First-principles data

[BEEF-vdW, on RPBE's structures] Nb₄MoSn₂Si (I4/mcm, No. 140), (1 1 0) surface: E_ads(H) from BEEF-vdW = -0.89 eV